formula & space group & functional & remark & result \\
\hline
S & #148 & LDA & - & volume of the conventional unit cell (hexagonal axes, 18 atoms) 365.5 Å³ \\
Ca2H2BrI & #99 & PBEsol+D3(BJ) & doubtful: it relaxed to a cell whose proportions differ from the given one's by over 8% & volume of the conventional unit cell 113.7 Å³; number of atoms in the cell 6 \\
Mn4N3 & Cmmm & r2SCAN & - & volume of the conventional unit cell 141.7 Å³; number of formula units Z 2; volume per atom 10.12 Å³ \\
Ag3Pt2Hf3 & #189 & PBEsol & - & volume of the conventional unit cell 147.6 Å³; number of atoms in the cell 8 \\
Cu11Ga9 & C2/m & r2SCAN & - & volume of the conventional unit cell 547.2 Å³; number of formula units Z 2 \\
Cu5Sn & C2/m & r2SCAN & - & volume of the conventional unit cell (Z = 2) 157.8 Å³ \\
In2Ga3AlSb6 & Cm & SevenNet-l3i5 (machine-learned potential) & - & volume of the conventional unit cell 772.0 Å³; number of formula units Z 2 \\
NbTi2O5 & #29 & r2SCAN+U & - & volume of the conventional unit cell (Z = 4) 362.9 Å³; volume per atom 11.34 Å³ \\
Ta2Se3 & #11 & r2SCAN & - & volume of the conventional unit cell 203.4 Å³; number of formula units Z 2; volume per atom 20.34 Å³ \\
RhFe3N & #221 & PBE & doubtful & volume of the conventional unit cell (5 atoms) 57.09 Å³ \\
orthorhombic SnSe & #62 & rev-vdW-DF2 & - & volume of the conventional unit cell 219.0 Å³; number of formula units Z 4; volume per atom 27.37 Å³ \\
La2Si2O7 & C2/m & MACE-MPA-0 (machine-learned potential) & - & volume of the conventional unit cell 329.2 Å³; number of formula units Z 2 \\